r2SCAN gives YPtSi [P2<sub>1</sub>3] a volume of the unit cell (12 atoms) of 244.6 Å³.
PBEsol predicts that HoY<sub>3</sub>Fe<sub>4</sub>Ge<sub>8</sub>O<sub>28</sub> [P1] has a volume of the unit cell of 541.6 Å³, a number of formula units Z of 1 and a volume per atom of 12.31 Å³.